Calculated properties

formula	space group	method	remark	result
orthorhombic Cs2NaTlSb2	#72	r2SCAN shifted to the HSE06 gap with spin–orbit coupling	-	calculated offset of the absorption onset above the band gap 0.49 eV; direct optical absorption onset E_onset at 10 μm⁻¹ 1.50 eV; α_direct at λ = 589 nm 30 per μm; ideal solar conversion efficiency of a 0.5 micron thick PV cell without phonon-assisted absorption 11.7 %
orthorhombic RbK2GaAs2	#72	r2SCAN+rVV10 shifted to the HSE06 gap	-	calculated offset of the absorption onset above the band gap 0.21 eV; direct optical absorption onset E_onset at 10 μm⁻¹ 2.06 eV; α_direct at λ = 589 nm 14 per μm; ideal solar conversion efficiency of a 0.5 micron thick PV cell without phonon-assisted absorption 26.6 %
CsPuTe2	R-3m	r2SCAN+rVV10 shifted to the HSE06 gap	-	calculated offset of the absorption onset above the band gap 0.76 eV; direct optical absorption onset E_onset at 10 μm⁻¹ 2.42 eV; α_direct at λ = 589 nm 1.0 per μm; ideal solar conversion efficiency of a 0.5 micron thick PV cell without phonon-assisted absorption 12.0 %
AlTe	P63/mmc	r2SCAN+rVV10 shifted to the HSE06 gap	-	calculated offset of the absorption onset above the band gap 1.29 eV; direct optical absorption onset E_onset at 10 μm⁻¹ 3.12 eV; α_direct at λ = 589 nm 0.00 per μm; ideal solar conversion efficiency of a 0.5 micron thick PV cell without phonon-assisted absorption 4.6 %
rhombohedral CsTlBr3	#148	r2SCAN+rVV10 shifted to the HSE06 gap	-	calculated offset of the absorption onset above the band gap 0.61 eV; direct optical absorption onset E_onset at 10 μm⁻¹ 1.65 eV; α_direct at λ = 589 nm 17 per μm; ideal solar conversion efficiency of a 0.5 micron thick PV cell without phonon-assisted absorption 16.2 %
monoclinic Ba6RhP2I3	#12	r2SCAN+rVV10 shifted to the HSE06 gap	-	calculated offset of the absorption onset above the band gap 0.10 eV; direct optical absorption onset E_onset at 10 μm⁻¹ 2.28 eV; α_direct at λ = 589 nm 4.0 per μm; ideal solar conversion efficiency of a 0.5 micron thick PV cell without phonon-assisted absorption 21.1 %
monoclinic C14H8N4S2	#14	r2SCAN+rVV10 shifted to the HSE06 gap	-	calculated offset of the absorption onset above the band gap 0.01 eV; direct optical absorption onset E_onset at 10 μm⁻¹ 2.35 eV; α_direct at λ = 589 nm 0.00 per μm; ideal solar conversion efficiency of a 0.5 micron thick PV cell without phonon-assisted absorption 16.1 %
monoclinic Rb3La2CeO6	#12	r2SCAN+U shifted to the HSE06 gap	-	calculated offset of the absorption onset above the band gap 0.75 eV; direct optical absorption onset E_onset at 10 μm⁻¹ 5.94 eV; α_direct at λ = 589 nm 0.00 per μm; ideal solar conversion efficiency of a 0.5 micron thick PV cell without phonon-assisted absorption 6.7 %
monoclinic Na3PaSn2S6	#12	r2SCAN shifted to the HSE06 gap	-	calculated offset of the absorption onset above the band gap 0.44 eV; direct optical absorption onset E_onset at 10 μm⁻¹ 2.82 eV; α_direct at λ = 589 nm 0.030 per μm; ideal solar conversion efficiency of a 0.5 micron thick PV cell without phonon-assisted absorption 12.4 %
monoclinic TlSr2AcS4	#10	r2SCAN+rVV10 shifted to the HSE06 gap	-	calculated offset of the absorption onset above the band gap 1.63 eV; direct optical absorption onset E_onset at 10 μm⁻¹ 3.81 eV; α_direct at λ = 589 nm 0.00 per μm; ideal solar conversion efficiency of a 0.5 micron thick PV cell without phonon-assisted absorption 2.7 %
Cs2HgPu3O12	C2/m	r2SCAN shifted to the HSE06 gap	-	calculated offset of the absorption onset above the band gap 0.23 eV; direct optical absorption onset E_onset at 10 μm⁻¹ 3.41 eV; α_direct at λ = 589 nm 0.00 per μm; ideal solar conversion efficiency of a 0.5 micron thick PV cell without phonon-assisted absorption 9.1 %
trigonal ordered Na0.5Li0.5NbO2	#164	r2SCAN shifted to the HSE06 gap	-	calculated offset of the absorption onset above the band gap 0.04 eV; direct optical absorption onset E_onset at 10 μm⁻¹ 2.65 eV; α_direct at λ = 589 nm 0.00 per μm; ideal solar conversion efficiency of a 0.5 micron thick PV cell without phonon-assisted absorption 13.9 %
Rb2AuH3	C2/c	r2SCAN shifted to the HSE06 gap	-	calculated offset of the absorption onset above the band gap 0.16 eV; direct optical absorption onset E_onset at 10 μm⁻¹ 3.04 eV; α_direct at λ = 589 nm 1.3 per μm; ideal solar conversion efficiency of a 0.5 micron thick PV cell without phonon-assisted absorption 20.6 %
tetragonal Sr2SbH	#129	r2SCAN+rVV10 shifted to the HSE06 gap	-	calculated offset of the absorption onset above the band gap 0.32 eV; direct optical absorption onset E_onset at 10 μm⁻¹ 2.58 eV; α_direct at λ = 589 nm 4.3 per μm; ideal solar conversion efficiency of a 0.5 micron thick PV cell without phonon-assisted absorption 21.0 %
AgMnSnS4	Imma	r2SCAN shifted to the HSE06 gap	-	calculated offset of the absorption onset above the band gap 0.14 eV; α_direct at λ = 589 nm 22 per μm; ideal solar conversion efficiency of a 0.5 micron thick PV cell without phonon-assisted absorption 21.1 %
triclinic PtS6Cl2	#2	r2SCAN+rVV10 shifted to the HSE06 gap	-	calculated offset of the absorption onset above the band gap 0.42 eV; direct optical absorption onset E_onset at 10 μm⁻¹ 3.59 eV; α_direct at λ = 589 nm 0.00 per μm; ideal solar conversion efficiency of a 0.5 micron thick PV cell without phonon-assisted absorption 4.7 %
HgZrSe2	R-3m	r2SCAN+rVV10 shifted to the HSE06 gap	-	calculated offset of the absorption onset above the band gap 0.01 eV; direct optical absorption onset E_onset at 10 μm⁻¹ 1.57 eV; α_direct at λ = 589 nm 33 per μm; ideal solar conversion efficiency of a 0.5 micron thick PV cell without phonon-assisted absorption 17.4 %
CsK2Ag3Sb2	R-3m	r2SCAN+rVV10 shifted to the HSE06 gap	-	calculated offset of the absorption onset above the band gap 0.03 eV; direct optical absorption onset E_onset at 10 μm⁻¹ 2.15 eV; α_direct at λ = 589 nm 7.7 per μm; ideal solar conversion efficiency of a 0.5 micron thick PV cell without phonon-assisted absorption 29.0 %
hexagonal Ho3CuSnS7	#173	r2SCAN shifted to the HSE06 gap	4f levels left out	calculated offset of the absorption onset above the band gap 0.24 eV; direct optical absorption onset E_onset at 10 μm⁻¹ 3.19 eV; α_direct at λ = 589 nm 0.00 per μm; ideal solar conversion efficiency of a 0.5 micron thick PV cell without phonon-assisted absorption 7.7 %
monoclinic Ag2CdSnSeS3	#8	r2SCAN+rVV10 shifted to the HSE06 gap	-	calculated offset of the absorption onset above the band gap 0.06 eV; direct optical absorption onset E_onset at 10 μm⁻¹ 2.41 eV; α_direct at λ = 589 nm 7.4 per μm; ideal solar conversion efficiency of a 0.5 micron thick PV cell without phonon-assisted absorption 31.0 %
Cs2NiIrO6	P-3m1	r2SCAN+U shifted to the HSE06 gap	-	calculated offset of the absorption onset above the band gap 0.08 eV; direct optical absorption onset E_onset at 10 μm⁻¹ 2.30 eV; α_direct at λ = 589 nm 0.00 per μm; ideal solar conversion efficiency of a 0.5 micron thick PV cell without phonon-assisted absorption 16.6 %
monoclinic Ca2HfSnN4	#10	r2SCAN shifted to the HSE06 gap	-	calculated offset of the absorption onset above the band gap 0.22 eV; direct optical absorption onset E_onset at 10 μm⁻¹ 3.05 eV; α_direct at λ = 589 nm 0.00 per μm; ideal solar conversion efficiency of a 0.5 micron thick PV cell without phonon-assisted absorption 11.6 %
rhombohedral As2TeSe2	#166	r2SCAN+rVV10 shifted to the HSE06 gap	-	calculated offset of the absorption onset above the band gap 0.06 eV; direct optical absorption onset E_onset at 10 μm⁻¹ 1.06 eV; α_direct at λ = 589 nm 100 per μm; ideal solar conversion efficiency of a 0.5 micron thick PV cell without phonon-assisted absorption 17.9 %
rhombohedral Bi2MgSe4	#166	r2SCAN+rVV10 shifted to the HSE06 gap	-	calculated offset of the absorption onset above the band gap 0.58 eV; direct optical absorption onset E_onset at 10 μm⁻¹ 2.35 eV; α_direct at λ = 589 nm 6.4 per μm; ideal solar conversion efficiency of a 0.5 micron thick PV cell without phonon-assisted absorption 21.3 %
LaS2	Pnma	r2SCAN shifted to the HSE06 gap	-	calculated offset of the absorption onset above the band gap 1.51 eV; direct optical absorption onset E_onset at 10 μm⁻¹ 2.88 eV; α_direct at λ = 589 nm 0.0061 per μm; ideal solar conversion efficiency of a 0.5 micron thick PV cell without phonon-assisted absorption 3.5 %
monoclinic PbMnO3	#15	r2SCAN+U shifted to the HSE06 gap	-	calculated offset of the absorption onset above the band gap 0.11 eV; direct optical absorption onset E_onset at 10 μm⁻¹ 2.60 eV; α_direct at λ = 589 nm 0.00 per μm; ideal solar conversion efficiency of a 0.5 micron thick PV cell without phonon-assisted absorption 16.1 %
monoclinic Pt(SO4)2	#14	r2SCAN+rVV10 shifted to the HSE06 gap	-	calculated offset of the absorption onset above the band gap 0.00 eV; direct optical absorption onset E_onset at 10 μm⁻¹ 0.96 eV; α_direct at λ = 589 nm 3.2 per μm; ideal solar conversion efficiency of a 0.5 micron thick PV cell without phonon-assisted absorption 30.5 %
orthorhombic Sr3PbTe4	#47	r2SCAN+rVV10 shifted to the HSE06 gap	-	calculated offset of the absorption onset above the band gap 0.00 eV; direct optical absorption onset E_onset at 10 μm⁻¹ 2.27 eV; α_direct at λ = 589 nm 0.00 per μm; ideal solar conversion efficiency of a 0.5 micron thick PV cell without phonon-assisted absorption 18.9 %
monoclinic K3Cd2OsO6	#12	r2SCAN shifted to the HSE06 gap	-	calculated offset of the absorption onset above the band gap 0.19 eV; direct optical absorption onset E_onset at 10 μm⁻¹ 2.73 eV; α_direct at λ = 589 nm 0.00 per μm; ideal solar conversion efficiency of a 0.5 micron thick PV cell without phonon-assisted absorption 11.3 %
Fr4VS4	P42/nmc	r2SCAN+rVV10 shifted to the HSE06 gap	-	calculated offset of the absorption onset above the band gap 0.18 eV; direct optical absorption onset E_onset at 10 μm⁻¹ 2.07 eV; α_direct at λ = 589 nm 12 per μm; ideal solar conversion efficiency of a 0.5 micron thick PV cell without phonon-assisted absorption 10.3 %
Cs2Rb4ZnFeO5	Cm	r2SCAN+U shifted to the HSE06 gap	-	calculated offset of the absorption onset above the band gap 0.13 eV; direct optical absorption onset E_onset at 10 μm⁻¹ 3.59 eV; α_direct at λ = 589 nm 0.00 per μm; ideal solar conversion efficiency of a 0.5 micron thick PV cell without phonon-assisted absorption 10.0 %
tetragonal RuBi4I2	#87	r2SCAN+rVV10 shifted to the HSE06 gap	-	calculated offset of the absorption onset above the band gap 0.25 eV; direct optical absorption onset E_onset at 10 μm⁻¹ 1.62 eV; α_direct at λ = 589 nm 23 per μm; ideal solar conversion efficiency of a 0.5 micron thick PV cell without phonon-assisted absorption 26.6 %